1. cubic O6PuRa2Yb in Fm-3m, no. 225: r2SCAN+U field gradient Vzz (Ra) 0.155 ×10²¹ V/m², field gradient's asymmetry (Ra) 0.11, field gradient Vzz (O) 1.81 ×10²¹ V/m², field gradient's asymmetry (O) 0.04, quadrupole coupling size (O) 1.12 MHz, highest NQR line (O) 0.336 MHz
2. monoclinic C13H21NO3 in P2_1, no. 4: r2SCAN+rVV10 field gradient Vzz (N) -10.3 ×10²¹ V/m², field gradient's asymmetry (N) 0.08, quadrupole coupling size (N) 5.07 MHz, highest NQR line (N) 3.91 MHz
3. tetragonal InMg5Zn in P4/mmm, no. 123: r2SCAN field gradient Vzz (Zn) 2.86 ×10²¹ V/m², field gradient's asymmetry (Zn) 0.00, quadrupole coupling size (Zn) 8.44 MHz, highest NQR line (Zn) 2.53 MHz, field gradient Vzz (In) 5.69 ×10²¹ V/m², field gradient's asymmetry (In) 0.00
4. monoclinic GeIrY2 in P2_1/m, no. 11: r2SCAN field gradient Vzz (Ge) -2.75 ×10²¹ V/m², quadrupole coupling size (Ge) 13.0 MHz, highest NQR line (Ge) 2.14 MHz
5. TlCdGaF6 in Imma: r2SCAN field gradient Vzz (Tl) -2.54 ×10²¹ V/m², field gradient's asymmetry (Tl) 0.48, field gradient Vzz (Cd) 11.9 ×10²¹ V/m², field gradient's asymmetry (Cd) 0.89, field gradient Vzz (Ga) 5.43 ×10²¹ V/m², field gradient's asymmetry (Ga) 0.04
6. VNi6Rh in Amm2: r2SCAN field gradient Vzz (V) 0.27 ×10²¹ V/m², field gradient's asymmetry (V) 0.37, quadrupole coupling size (V) 0.337 MHz, highest NQR line (V) 0.071 MHz, field gradient Vzz (Rh) 7.31 ×10²¹ V/m², field gradient's asymmetry (Rh) 0.53
7. orthorhombic IrRh14Zn in Amm2, no. 38: r2SCAN field gradient Vzz (Zn) -0.58 ×10²¹ V/m², field gradient's asymmetry (Zn) 0.91, quadrupole coupling size (Zn) 1.71 MHz, highest NQR line (Zn) 0.460 MHz
8. monoclinic Bi2OY2 in C2/m, no. 12: r2SCAN+rVV10 field gradient Vzz (O) 0.81 ×10²¹ V/m², field gradient's asymmetry (O) 0.23, quadrupole coupling size (O) 0.503 MHz, highest NQR line (O) 0.149 MHz
9. BaLaO2Cl in P4mm: r2SCAN+rVV10 field gradient Vzz (Ba) 7.29 ×10²¹ V/m², field gradient's asymmetry (Ba) 0.00, quadrupole coupling size (Ba) 41.6 MHz, highest NQR line (Ba) 20.8 MHz, field gradient Vzz (La) 19.2 ×10²¹ V/m², field gradient's asymmetry (La) 0.00
10. monoclinic NaO4Rb3Ti in P2_1/c, no. 14: r2SCAN field gradient Vzz (Na) 0.63 ×10²¹ V/m², field gradient's asymmetry (Na) 0.96, quadrupole coupling size (Na) 1.58 MHz, highest NQR line (Na) 0.905 MHz, field gradient Vzz (Ti) 1.15 ×10²¹ V/m², field gradient's asymmetry (Ti) 0.68
11. tetragonal Pd14ScTa in P4/mmm, no. 123: r2SCAN field gradient Vzz (Sc) -0.40 ×10²¹ V/m², field gradient's asymmetry (Sc) 0.00, quadrupole coupling size (Sc) 2.13 MHz, highest NQR line (Sc) 0.455 MHz, field gradient Vzz (Ta) -6.12 ×10²¹ V/m², field gradient's asymmetry (Ta) 0.00
12. orthorhombic MoNb2Zr in Immm, no. 71: r2SCAN field gradient Vzz (Zr) -4.74 ×10²¹ V/m², field gradient's asymmetry (Zr) 0.27, quadrupole coupling size (Zr) 20.2 MHz, highest NQR line (Zr) 5.97 MHz, field gradient Vzz (Nb) -1.29 ×10²¹ V/m², field gradient's asymmetry (Nb) 0.96
13. cubic Fe2GaMg3 in Fd-3m, no. 227: r2SCAN field gradient Vzz (Mg) -1.02 ×10²¹ V/m², field gradient's asymmetry (Mg) 0.50, quadrupole coupling size (Mg) 4.92 MHz, highest NQR line (Mg) 1.41 MHz, field gradient Vzz (Fe) -2.97 ×10²¹ V/m², field gradient's asymmetry (Fe) 0.41
14. Sc3TiIr4 in P4/mmm: r2SCAN field gradient Vzz (Ti) 0.08 ×10²¹ V/m², field gradient's asymmetry (Ti) 0.00, quadrupole coupling size (Ti) 0.448 MHz, highest NQR line (Ti) 0.096 MHz
15. monoclinic Ba3Ge2Zn2 in C2/m, no. 12: r2SCAN field gradient Vzz (Zn) 9.99 ×10²¹ V/m², field gradient's asymmetry (Zn) 0.42, quadrupole coupling size (Zn) 29.5 MHz, highest NQR line (Zn) 8.57 MHz, field gradient Vzz (Ge) 10.5 ×10²¹ V/m², field gradient's asymmetry (Ge) 0.56
16. orthorhombic Li2S2SeSi in Cmc2_1, no. 36: r2SCAN field gradient Vzz (Li) 0.094 ×10²¹ V/m², field gradient's asymmetry (Li) 0.23, quadrupole coupling size (Li) 0.091 MHz, highest NQR line (Li) 0.046 MHz, field gradient Vzz (Si) -3.83 ×10²¹ V/m², field gradient's asymmetry (Si) 0.75
17. monoclinic MoO9Sc2Sr3 in C2/m, no. 12: r2SCAN field gradient Vzz (Mo) 2.77 ×10²¹ V/m², field gradient's asymmetry (Mo) 0.72, quadrupole coupling size (Mo) 1.47 MHz, highest NQR line (Mo) 0.409 MHz
18. trigonal BaO6RuTe in P312, no. 149: r2SCAN field gradient Vzz (Ba) -10.2 ×10²¹ V/m², field gradient's asymmetry (Ba) 0.00, quadrupole coupling size (Ba) 58.3 MHz, highest NQR line (Ba) 29.1 MHz, field gradient Vzz (Ru) -18.5 ×10²¹ V/m², field gradient's asymmetry (Ru) 0.00
19. trigonal Ga2H2Sr in P-3m1, no. 164: r2SCAN field gradient Vzz (Sr) 2.48 ×10²¹ V/m², field gradient's asymmetry (Sr) 0.00, quadrupole coupling size (Sr) 18.3 MHz, highest NQR line (Sr) 3.05 MHz, field gradient Vzz (Ga) 4.67 ×10²¹ V/m², field gradient's asymmetry (Ga) 0.00
20. orthorhombic ordered Hg0.5Cd0.5S in Pmn2_1, no. 31: r2SCAN+rVV10 field gradient Vzz (Cd) 0.42 ×10²¹ V/m², field gradient's asymmetry (Cd) 0.91
21. monoclinic Bi5O2S5 in C2/m, no. 12: r2SCAN field gradient Vzz (O) 5.03 ×10²¹ V/m², field gradient's asymmetry (O) 0.44, quadrupole coupling size (O) 3.11 MHz, highest NQR line (O) 0.902 MHz
22. Pd5Te in Cmmm: r2SCAN field gradient Vzz (Te) 3.59 ×10²¹ V/m², field gradient's asymmetry (Te) 0.44
23. Mo2Pd4Pt3 in P-1: r2SCAN field gradient Vzz (Mo) -5.23 ×10²¹ V/m², field gradient's asymmetry (Mo) 0.62, quadrupole coupling size (Mo) 2.78 MHz, highest NQR line (Mo) 0.784 MHz
24. orthorhombic phosphorus(III) bromide (PBr3) in Pnma, no. 62: r2SCAN+rVV10 field gradient Vzz (P) -9.12 ×10²¹ V/m², field gradient's asymmetry (P) 0.00
25. MgAl8 in I4/mmm: r2SCAN field gradient Vzz (Mg) 0.17 ×10²¹ V/m², field gradient's asymmetry (Mg) 0.00, quadrupole coupling size (Mg) 0.799 MHz, highest NQR line (Mg) 0.240 MHz
26. hexagonal Bi3Ca2Sn3 in P-62m, no. 189: r2SCAN+rVV10 field gradient Vzz (Ca) -0.01 ×10²¹ V/m², field gradient Vzz (Sn) -9.75 ×10²¹ V/m², field gradient's asymmetry (Sn) 0.47, field gradient Vzz (Bi) -28.0 ×10²¹ V/m², field gradient's asymmetry (Bi) 0.79, quadrupole coupling size (Bi) 286 MHz
27. tetragonal Al2CaGaPt in I4mm, no. 107: r2SCAN field gradient Vzz (Ca) 1.96 ×10²¹ V/m², field gradient's asymmetry (Ca) 0.00, quadrupole coupling size (Ca) 1.94 MHz, highest NQR line (Ca) 0.415 MHz, field gradient Vzz (Ga) -2.06 ×10²¹ V/m², field gradient's asymmetry (Ga) 0.00
28. orthorhombic Cs2Rh3S4 in Fmmm, no. 69: r2SCAN+rVV10 field gradient Vzz (Cs) -4.81 ×10²¹ V/m², field gradient's asymmetry (Cs) 0.19, quadrupole coupling size (Cs) 0.399 MHz, highest NQR line (Cs) 0.085 MHz, field gradient Vzz (S) -4.68 ×10²¹ V/m², field gradient's asymmetry (S) 0.05
29. CsRb4F5 in C2/m: r2SCAN field gradient Vzz (Cs) 3.30 ×10²¹ V/m², field gradient's asymmetry (Cs) 0.57, quadrupole coupling size (Cs) 0.274 MHz, highest NQR line (Cs) 0.057 MHz
30. orthorhombic K2Se2TeTi in Cmcm, no. 63: r2SCAN+rVV10 field gradient Vzz (K) 1.42 ×10²¹ V/m², field gradient's asymmetry (K) 0.81, quadrupole coupling size (K) 2.06 MHz, highest NQR line (K) 1.14 MHz, field gradient Vzz (Ti) 2.34 ×10²¹ V/m², field gradient's asymmetry (Ti) 0.72
31. monoclinic Cr2FeInO8 in C2/m, no. 12: r2SCAN+U field gradient Vzz (Fe) -6.63 ×10²¹ V/m², field gradient's asymmetry (Fe) 0.15, field gradient Vzz (In) 5.85 ×10²¹ V/m², field gradient's asymmetry (In) 0.09, quadrupole coupling size (In) 109 MHz, highest NQR line (In) 18.2 MHz
32. hexagonal MoPRu in P-62m, no. 189: r2SCAN field gradient Vzz (Mo) -9.33 ×10²¹ V/m², field gradient's asymmetry (Mo) 0.79, quadrupole coupling size (Mo) 4.96 MHz, highest NQR line (Mo) 1.36 MHz, field gradient Vzz (Ru) -4.77 ×10²¹ V/m², field gradient's asymmetry (Ru) 0.07